r²SCAN+rVV10 predicts that CaNH (space group I4mm) has a ρ_calc of 2.64 g/cm^3, an energy relative to the most stable decomposition products of 46 meV/atom and an energy of cohesion of 4.05 eV per atom. r2SCAN meta-GGA predicts that B4RuW (space group P-6m2) has a ρ_calc of 9.88 g/cm^3, an energy of cohesion of 6.82 eV per atom and a DOS at the Fermi level of 0.33 per eV per atom. r²SCAN+U predicts that F6MoNi (space group R-3) has a ρ_calc of 4.32 g/cm^3 and an energy relative to the most stable decomposition products of -28 meV/atom. r2SCAN meta-GGA gives Cl3NiRb (space group Pm-3m) a ρ_calc of 3.66 g/cm^3, an energy relative to the most stable decomposition products of 53 meV/atom and an energy of cohesion of 3.39 eV per atom. DFT (PBE) gives K2OsO2Cl4 (space group I4/mmm) a ρ_calc of 3.19 g/cm^3, an energy relative to the most stable decomposition products of 6 meV/atom and an energy of cohesion of 3.79 eV per atom. Experiment gives K2OsO2Cl4 (I4/mmm) a density of 3.42 g/cm³. PBE+D3(BJ) predicts that ordered TiI1.5Br1.5 (space group Pm) has a ρ_calc of 4.809 g/cm^3, an avg. NN distance rNN of 2.638 Å, a lattice constant a of 6.654 Å, a unit-cell edge length b of 6.078 Å, a lattice parameter c of 6.916 Å and a β (conventional cell) of 117.9 °. r²SCAN+rVV10 gives CaGa2O2Se2 (space group P-3m1) a ρ_calc of 4.53 g/cm^3, an energy relative to the most stable decomposition products of 37 meV/atom and an energy of cohesion of 4.57 eV per atom. DFT (PBE) gives Nb3Be2 (space group P4/mbm) a ρ_calc of 6.90 g/cm^3, an energy relative to the most stable decomposition products of -8 meV/atom, an energy of cohesion of 5.82 eV per atom and a DOS at the Fermi level of 0.91 per eV per atom.